Formula & Space group & Theory & d character of the VBM (PBEsol+U+V) [%] & Mean U_LR [eV] & Average intersite interaction V with the ligands from linear-response theory [eV] \\
\hline
monoclinic iron(II) pyrophosphate (Fe$_{2}$P$_{2}$O$_{7}$) & No. 12 & PBEsol+U+V & 26 & 7.45 & 1.03 \\